Simulation summary

With r²SCAN+rVV10, we obtain for SnGe2Te3 (space group P3m1) a mean atomic volume of 28.7 Å³/atom.